Calculated properties

Compound	Space group	Theory	Remark	Result
AgAs2O6	C2/c	r2SCAN meta-GGA	-	total spin moment 0.00 μB per formula unit
Cs2Cu3SnF12	R-3m	r2SCAN+U	-	magnetic moment 0.00 μB per formula unit
MgFeO2	P4/mmm	DFT (PBE)	another spin order may be lower	total magnetic moment 2.96 μB per formula unit
DySe	Fm-3m	OFR2	other calculations of this phase find no net moment	magnetic moment 4.40 μB per formula unit
Ba2GdO3Br	P4/nmm	r2SCAN meta-GGA	-	total spin moment 0.00 μB per formula unit
Ge2Sb2S5	P-3m1	optB86b-vdW	-	magnetic moment 0.00 μB/formula unit
ErTlSe2	R-3m	r2SCAN meta-GGA	other calculations of this phase find no net moment	total magnetic moment 2.99 μB/formula unit
Hf4TaNb3O18	P1	r2SCAN+rVV10	-	total spin moment per formula unit 0.00 μB